Simulation summary

crystal; space group; functional; result
YNi2AsN; Cmcm; r2SCAN meta-GGA; "4d orbital population per Y atom (occupied states) 1.7; occupied Y 4d band center relative to the Fermi level -3.14 eV; 3d orbital population per Ni atom (occupied states) 8.8; occupied Ni 3d band center relative to the Fermi level -2.32 eV; 4s orbital population per As atom (occupied states) 1.6; occupied As 4s band center relative to the Fermi level -12.65 eV"
Y2Cr4Ga3N3; C2/c; r2SCAN meta-GGA; "4p orbital population per Ga atom (occupied states) 2.4; Ga 4p-band center vs. VBM (occupied states) -3.26 eV; 2p orbital population per N atom (occupied states) 4.2; N 2p-band center vs. VBM (occupied states) -4.40 eV"
ZrRhIr; P63/mmc; r2SCAN meta-GGA; "4d orbital population per Zr atom (occupied states) 2.9; occupied Zr 4d band center relative to the Fermi level -3.15 eV; 4d orbital population per Rh atom (occupied states) 8.3; occupied Rh 4d band center relative to the Fermi level -2.91 eV; 5d orbital population per Ir atom (occupied states) 8.0; occupied Ir 5d band center relative to the Fermi level -2.93 eV"
KYC8O8; P4/mcc; r2SCAN meta-GGA; "3p orbital population per K atom (occupied states) 6.0; K 3p-band center vs. VBM (occupied states) -12.73 eV; 4d orbital population per Y atom (occupied states) 1.1; Y 4d-band center vs. VBM (occupied states) -5.46 eV; 2p orbital population per C atom (occupied states) 2.2; C 2p-band center vs. VBM (occupied states) -6.44 eV"